At the r²SCAN level, CaMgZnAl [F4̄3m, #216] (under 1.5 GPa) (remark: without LO-TO splitting) shows a highest optical phonon frequency at Γ of 270 cm^-1.
According to PET-MAD-S 1.6 (machine-learned potential), RhCu₇ [Fm3̄m, #225] has a frequency of the lowest Γ-point optical mode (negative values denote imaginary frequencies) of 89.17 cm^-1.
At the r²SCAN level, V3Ru4Ge [Pmmm] shows an imaginary part of the interband dielectric function at 0.5 eV of 60, an imaginary part of the interband dielectric function at 0.75 eV of 36, an imaginary part of the interband dielectric function at 1 eV of 33, an imaginary part of the interband dielectric function at 1.25 eV of 30, an imaginary part of the interband dielectric function at 1.5 eV of 34 and an imaginary part of the interband dielectric function at 2 eV of 35.
According to r²SCAN, Co in dilute solid solution in Ti₃AlC₄ [Pm3̄m, #221] (remark: it replaces Al; with a chemical potential of -0.39 eV for the replaced atom) has a heat of solution with respect to the pure elemental solute of 0.35 eV.
At the r2SCAN with HSE06 band edges level, the N_S defect in Zn₄P₆N₁₂S [I4̄3m, #217] shows a number of unpaired electrons per defect of charge 0 of 1 and a number of unpaired electrons per defect of charge -1 of 0.00.
At the r²SCAN level, the Va_Al× defect in GaAl₇O₁₂ [R3̄, #148] (Al-rich chemical potential, lattice site 6c, frac. coords. [0, 0, 0.35]) shows a ΔEf without atomic relaxation of 14.30 eV and a ΔM_tot of 3 μB.
According to r²SCAN, TiRhIr₆ [Fm3̄m, #225] has a reflectance at a wavelength of 450 nm of 67 %, a reflectance at a wavelength of 550 nm of 74 %, a reflectance at a wavelength of 633 nm of 70 % and a reflectance at a wavelength of 650 nm of 70 %.
At the r²SCAN level, Pd2VO6 [P42/mnm] shows a per-atom electron population of the occupied Pd(4d) states of 7.8, a centre of gravity of the occupied Pd 4d states with respect to the top of the valence band of -4.68 eV, a per-atom electron population of the occupied V(3d) states of 2.9, a centre of gravity of the occupied V 3d states with respect to the top of the valence band of -3.79 eV, a per-atom electron population of the occupied O(2p) states of 4.8 and a centre of gravity of the occupied O 2p states with respect to the top of the valence band of -4.22 eV.